DFT (r2SCAN) gives the Ni-Ir compound Ni5Ir in No. 65 an E_hull of 23 meV/atom, an atomisation energy per atom of 5.05 eV/atom, a density of states at the Fermi level of 1.14 per eV per atom, a bare Sommerfeld coefficient of 16.20 mJ/(mol K²), a calculated density of 11.92 g/cm³ and a spin-orbit-corrected formation energy per atom of 0.011 eV/atom. DFT (r2SCAN) gives the Sr-Zn-Ga compound Sr6Zn5Ga in No. 65 an E_hull of 46 meV/atom, an atomisation energy per atom of 1.95 eV/atom, a density of states at the Fermi level of 0.66 per eV per atom, a bare Sommerfeld coefficient of 18.6 mJ/(mol K²) and a calculated density of 4.35 g/cm³. DFT (r2SCAN) gives V4NiGeC2 in No. 187 an E_hull of 108 meV/atom, an atomisation energy per atom of 5.73 eV/atom, a density of states at the Fermi level of 0.50 per eV per atom, a bare Sommerfeld coefficient of 9.52 mJ/(mol K²) and a calculated density of 6.62 g/cm³. r²SCAN+U gives the calcium vanadium fluoride CaVF5 in No. 15 a vibrational entropy at 50 K of 14.0 J/(mol K), a vibrational entropy at 100 K of 47.6 J/(mol K), a vibrational entropy at 200 K of 116.2 J/(mol K), a vibrational entropy at 298 K of 170.1 J/(mol K), a vibrational entropy at 600 K of 280.0 J/(mol K) and a vibrational entropy at 1000 K of 366.8 J/(mol K). r²SCAN+rVV10 gives the cadmium bismuth antimonide CdBiSb in No. 12 an E_hull of 124 meV/atom, an atomisation energy per atom of 2.15 eV/atom, a density of states at the Fermi level of 0.39 per eV per atom, a bare Sommerfeld coefficient of 2.79 mJ/(mol K²), a calculated density of 8.56 g/cm³ and a spin-orbit-corrected formation energy per atom of 0.080 eV/atom. DFT (PBEsol) predicts that antiperovskite Sc3InC in No. 221 has an average linear CTE at 300 K of 7.968 ×10⁻⁶ K⁻¹, a heat-capacity-weighted average of the mode Grüneisen parameters at 300 K of 1.269, a molar heat capacity at constant pressure and 300 K of 110.20 J/(mol K) and an entropy (298.15 K) of 130.70 J/(mol K). DFT (r2SCAN) gives Pd5Au6Bi in Immm an E_hull of 46 meV/atom, an atomisation energy per atom of 3.71 eV/atom, a density of states at the Fermi level of 0.31 per eV per atom, a bare Sommerfeld coefficient of 8.8 mJ/(mol K²), a calculated density of 15.52 g/cm³ and a spin-orbit-corrected formation energy per atom of -0.082 eV/atom. Measurements on Pd6SnTe2 (kojonenite, I4/mmm) find a density of 10.07 g/cm³ (calculated from X-ray cell). DFT (r2SCAN) predicts that the palladium tin telluride Pd6SnTe2 in No. 107 has an E_hull of 16 meV/atom, an atomisation energy per atom of 4.03 eV/atom, a density of states at the Fermi level of 0.40 per eV per atom, a bare Sommerfeld coefficient of 8.55 mJ/(mol K²), a calculated density of 9.84 g/cm³ and a spin-orbit-corrected formation energy per atom of -0.417 eV/atom. PBEsol+DMFT predicts that the titanium lead nitride Ti2PbN in No. 166 has an electronic specific heat coefficient Cel/T of 6.216 mJ/(mol K²). DFT (r2SCAN) gives the Th-Rh-Ga compound ThRh2Ga in No. 194 an E_hull of 10 meV/atom, an atomisation energy per atom of 5.84 eV/atom, a density of states at the Fermi level of 0.53 per eV per atom, a bare Sommerfeld coefficient of 4.96 mJ/(mol K²), a calculated density of 11.2 g/cm³ and a spin-orbit-corrected formation energy per atom of -0.939 eV/atom. r²SCAN+U gives the zinc cobalt oxide Zn2Co3O8 in No. 2 a vibrational entropy at 50 K of 9 J/(mol K), a vibrational entropy at 100 K of 40 J/(mol K), a vibrational entropy at 200 K of 124 J/(mol K), a vibrational entropy at 298 K of 203 J/(mol K), a vibrational entropy at 600 K of 390 J/(mol K) and a vibrational entropy at 1000 K of 546 J/(mol K). DFT (r2SCAN) predicts that Pd2In in Pnma has an E_hull of 0.0 meV/atom, an atomisation energy per atom of 4.10 eV/atom, a density of states at the Fermi level of 0.40 per eV per atom, a bare Sommerfeld coefficient of 2.85 mJ/(mol K²) and a calculated density of 10.98 g/cm³. DFT (r2SCAN) predicts that the Ba-In compound BaIn2 in No. 74 has an isochoric molar heat capacity at 50 K of 45.3 J/(mol K), an isochoric molar heat capacity at 100 K of 64.8 J/(mol K), an isochoric molar heat capacity at 200 K of 72.0 J/(mol K), an isochoric molar heat capacity at 298 K of 73.5 J/(mol K), an isochoric molar heat capacity at 600 K of 74.4 J/(mol K) and an isochoric molar heat capacity at 1000 K of 74.7 J/(mol K). DFT (r2SCAN) gives the Mn-Cu-Al compound MnCu7Al4 in No. 2 an E_hull of 67 meV/atom, an atomisation energy per atom of 3.91 eV/atom, a density of states at the Fermi level of 0.29 per eV per atom, a bare Sommerfeld coefficient of 8.2 mJ/(mol K²) and a calculated density of 6.63 g/cm³. r²SCAN+rVV10 predicts that HfO2–TiO2 glass (71 mol% HfO2, 29 mol% TiO2) (remark: a learned potential made the glass) has a vibrational entropy S_vib at 300 K of 2.32 k_B per atom and an E_ZPE of 70.1 meV/atom. PBEsol+DMFT gives the palladium silver copper sulfide PdAgCuS4 in No. 74 an electronic specific heat coefficient Cel/T of 8.197 mJ/(mol K²). PBEsol+DMFT predicts that a sheet of nickel copper sulfide NiCuS4 in No. 15 (1-layer) has an electronic specific heat coefficient Cel/T of 13.050 mJ/(mol K²). DFT (r2SCAN) gives the Fe-Cu-Ga compound FeCu5Ga2 in No. 123 an E_hull of 66 meV/atom, an atomisation energy per atom of 3.77 eV/atom, a density of states at the Fermi level of 0.37 per eV per atom, a bare Sommerfeld coefficient of 6.96 mJ/(mol K²) and a calculated density of 8.71 g/cm³. r²SCAN, quasi-harmonic to first order, at constant pressure, with the electrons' part, if any predicts that the Ta-Ni-Al compound TaNi4Al3 in No. 229 has a Cp(300 K) from r2SCAN of 190.4 J/(mol K). DFT (r2SCAN) predicts that InZr4N2S in No. 187 has an E_hull of 44 meV/atom, an atomisation energy per atom of 6.23 eV/atom, a density of states at the Fermi level of 0.38 per eV per atom, a bare Sommerfeld coefficient of 7.20 mJ/(mol K²) and a calculated density of 6.89 g/cm³. PBEsol+DMFT predicts that the Sr-Nb-Ir compound SrNbIr in No. 129 has an electronic specific heat coefficient Cel/T of 5.679 mJ/(mol K²). r²SCAN+rVV10 predicts that CaHf8S16 in P-3m1 has an E_hull of 7 meV/atom, an atomisation energy per atom of 6.05 eV/atom, a density of states at the Fermi level of 0.34 per eV per atom, a bare Sommerfeld coefficient of 20.2 mJ/(mol K²), a calculated density of 5.76 g/cm³ and a spin-orbit-corrected formation energy per atom of -1.849 eV/atom. DFT (r2SCAN) gives Co-substituted Cu6Sn5 (6 of 12 Cu sites) a (V_compound − V_elements)/V_elements of -10.56 %, a formation energy of -0.0321 eV/atom and an energy above the convex hull of competing phases of 0.0005 eV/atom. DFT (r2SCAN) gives the La-Zn-Ga compound La2Zn5Ga3 in No. 72 an E_hull of 0.0 meV/atom, an atomisation energy per atom of 2.92 eV/atom, a density of states at the Fermi level of 0.28 per eV per atom, a bare Sommerfeld coefficient of 6.5 mJ/(mol K²) and a calculated density of 6.96 g/cm³.